{"formula": "BaPd(PO4)2", "sg": "C2/m", "xc": "r2SCAN", "unit cell volume (24 atoms) [Å³]": 321.8}
{"formula": "W2Ir2InGa", "sg": "P-4m2", "xc": "r2SCAN", "unit cell volume [Å³]": 108.5, "number of formula units Z": 1}
{"formula": "LaYIn2Sc4Te4", "sg": "I4mm", "xc": "PBEsol", "volume of the unit cell (Z = 2) [Å³]": 625.9}
{"formula": "TaZr2Si3C6", "sg": "P3m1", "xc": "PBEsol", "volume of the conventional unit cell [Å³]": 153.0, "number of formula units Z": 1, "volume per atom [Å³]": 12.75}
{"formula": "MoRh", "sg": "P-6m2", "xc": "OFR2", "unit-cell volume [Å³]": 28.76, "number of atoms in the cell": 2}
{"formula": "CsSrCl3", "sg": "P4/mbm", "xc": "r2SCAN", "cell volume V [Å³]": 355.7, "number of formula units Z": 2, "volume per atom [Å³]": 35.57}
{"formula": "CaHfSb", "sg": "P4/nmm", "xc": "r2SCAN", "cell volume (6 atoms) [Å³]": 156.8}
{"formula": "BiInO3", "sg": "R3c", "xc": "PBEsol", "conventional cell volume (hexagonal axes) [Å³]": 430.2, "number of formula units Z": 6}
{"formula": "Y2O3", "sg": "R-3c", "xc": "PBEsol", "unit cell volume (hexagonal axes) [Å³]": 428.2, "number of formula units Z": 6, "volume per atom [Å³]": 14.27}
{"formula": "BaSrBi2O2Te3", "sg": "Cm", "xc": "HSE06", "conventional cell volume [Å³]": 537.0, "number of formula units Z": 2, "volume per atom [Å³]": 29.84}
{"formula": "RbBaAu3", "sg": "Cmcm", "xc": "r2SCAN", "volume of the unit cell (20 atoms) [Å³]": 621.2}
{"formula": "Pt5TlAs", "sg": "P4/mmm", "xc": "r2SCAN", "unit cell volume (Z = 1) [Å³]": 117.2}